Within r2SCAN and r2SCAN+rVV10, Ga₃AsTe₂Se (Cm) (remark: signs depend on the cell's orientation) is found to have an ionic contribution to the electro-optic coefficient r42 of 0.03 pm/V, an ionic contribution to the electro-optic coefficient r23 of -0.03 pm/V, an ionic contribution to the electro-optic coefficient r31 of 0.05 pm/V, an ionic contribution to the electro-optic coefficient r53 of -0.28 pm/V, an ionic contribution to the electro-optic coefficient r21 of 0.51 pm/V and an ionic contribution to the electro-optic coefficient r62 of 0.06 pm/V. B2 RhIn (-1% biaxial strain in the (001) plane) was studied in HSE06, where its softest optical mode frequency at q = 0 (negative if unstable) equals 171.2 cm-1. Within r2SCAN+rVV10, C₁₉H₁₆N₂OS (P1) is found to have a magnitude of the S quadrupole coupling constant of 33.7 MHz and a highest pure quadrupole resonance frequency of sulfur of 18.7 MHz. The (10-14) face of barium tetrahydroaluminate (BaAl₂H₈) (R-3m) was studied in r²SCAN, where its γ_surf equals 0.22 J m⁻². Experimentally, HgSe (F-43m) has a refractive index of 3.46 (at 589 nm). cinnabar-type mercury(II) selenide was studied in DD-r2SCANH, where its strong-absorption edge at α = 10 × 10⁴ cm⁻¹ equals 2.642 eV, its optical reflectivity at a wavelength of 589 nm equals 31.60 %, its RI at 589 nm equals 3.563, its optical constant k at λ = 589 nm equals 0.133, its RI at 193 nm equals 1.202 and its optical constant k at λ = 193 nm equals 2.044. LaMoB4 (Pbam) was studied in r²SCAN, where its Vzz at the La nucleus equals -4.99 ×10²¹ V/m², its EFG asymmetry (La) equals 0.31, its magnitude of the La quadrupole coupling constant equals 24.9 MHz, its highest pure quadrupole resonance frequency of lanthanum equals 5.28 MHz, its Vzz at the Mo nucleus equals -0.77 ×10²¹ V/m² and its EFG asymmetry (Mo) equals 0.43. The (001) surface of LiTa3O8 (P21/c) was studied in r²SCAN, where its E_vac − E_VBM equals 8.93 eV. Free holes in Ca₃Ga₅ (Cmcm) was studied in r2SCAN with spin–orbit coupling (remark: The undoped crystal's own electrons and holes change the coefficient by 10 μV/K or more up to 10²¹ per cm³ at 300 K, up to 10²¹ at 600 K and up to 10²¹ at 900 K, and the second set's often at heavier doping and lower temperature too. Those values hang on the overlap, and on giving electrons and holes the same relaxation time. r2SCAN can close a real gap. HSE06 gives these bands no gap), where its Seebeck coefficient α for a doping density of 1e+18/cm³ at 300 K equals 5 μV/K, its Seebeck coefficient α for a doping density of 1e+19/cm³ at 300 K equals 5 μV/K and its Seebeck coefficient α for a doping density of 1e+21/cm³ at 300 K equals 4 μV/K. Within r2SCAN+rVV10, Rb₂KCd₂Cl₇ (I4/mmm) is found to have an in-plane electron effective mass m*ab of 0.35 mₑ and an electron m* (∥ c) of 1.6 mₑ. Measurements on TiSi2 (Fddd) find a shear modulus of 115 GPa and a Young's modulus of 258.9 GPa (293 K). C54-titanium disilicide was studied in r²SCAN, where its shear elastic modulus equals 123 GPa and its elastic modulus equals 290 GPa. CrPuO6 (C2) was studied in HSE06, where its computed single-layer band gap equals 3.33 eV. Within r2SCAN+rVV10, TlCrP₂Se₇ (C2) is found to have an effective electron mass at 13° to the a* axis of 0.48 mₑ, a me* along b of 1.3 mₑ and a conduction-band effective mass at 13° from the c axis of 2.0 mₑ.